Formula	Symmetry	System	Theory	Remark	Result	experimental value
Au (111) on an Al₄CO₄ (110) substrate	-	-	r2SCAN+rVV10 with HSE06 band edges	this method failed a lab check: a barrier's change between two metals on one substrate	electron barrier 3.01 eV; hole barrier 2.20 eV	-
Rb₃Mg₂NpSe₆	C2/m, monoclinic	-	r2SCAN+rVV10 shifted to the HSE06 gap	-	computed onset above band gap 0.32 eV; onset of direct absorption at 10 per μm 2.01 eV; direct absorption at 589 nm 17 per μm; efficiency of an ideal solar cell 0.5 μm thick by direct absorption 23.3 %	-
Rb₄AgPu₃O₁₂	I4/m, tetragonal	-	r2SCAN+U	-	mean Bader basin volume (Rb) 22.8 Å³; mean Bader basin volume (Ag) 18.4 Å³; mean Bader basin volume (Pu) 13.6 Å³; mean Bader basin volume (O) 14.4 Å³	-
In₃AsSe₃	Cm, monoclinic	absolute temperature 600 K	r2SCAN+rVV10	-	lattice thermal conductivity (a) 0.85 W/(m K); lattice thermal conductivity (b) 1.3 W/(m K); lattice thermal conductivity (c) 0.77 W/(m K)	-
Hf₄MnFeIr₂	P4/mmm, tetragonal	superlattice with 1/1 periodicity	SCAN+rVV10	-	density of states within about 0.4 eV of the Fermi level 0.347 states/eV per atom; spin polarisation near the Fermi level 30.52 %; largest spin moment on one atom 1.554 μB	-
Nb₂SiSe₄	P2₁/c, monoclinic	-	r2SCAN+rVV10	-	exfoliation energy 20.2 meV/Å²; exfoliation energy 67 meV/atom; layer ionisation energy 4.96 eV; layer electron affinity 4.46 eV	-
4H-silicon carbide	-	Ti–C defect pair (Ti_Si–Cᵢ)	DFT-HSE06	shallow levels aren't counted	highest stable charge 2 e; lowest stable charge -2 e	-
blue vitriol (CuSO₄·5H₂O)	-	-	HSEsol	-	energy of formation -1.19 eV per atom	formation enthalpy = -2279.7 kJ/mol for CuSO4(H2O)5
Ba₃Ti₂O₇	I4/mmm, tetragonal	hole carriers	HSE06+SOC	-	Seebeck coefficient at 600 K (doping 1e+18 per cm³) 850 μV/K; Seebeck coefficient at 600 K (doping 1e+19 per cm³) 652 μV/K; Seebeck coefficient at 600 K (doping 1e+20 per cm³) 453 μV/K; Seebeck coefficient at 600 K (doping 1e+21 per cm³) 256 μV/K	-
HfTaSeTe₃	Pm, monoclinic	-	rVV10	-	volume 28.3 Å³ per atom	-
CaRhN	P4/mmm	-	DFT-r2SCAN	-	field gradient Vzz (Ca) 2.28 ×10²¹ V/m²; field gradient's asymmetry (Ca) 0.00; quadrupole coupling size (Ca) 2.25 MHz; highest NQR line (Ca) 0.483 MHz; field gradient Vzz (Rh) -11.9 ×10²¹ V/m²; field gradient's asymmetry (Rh) 0.00	-
CrRh₄AuGa₂	P4/mmm, tetragonal	-	DFT-r2SCAN	-	largest spin moment within a sphere 2.47 μB	-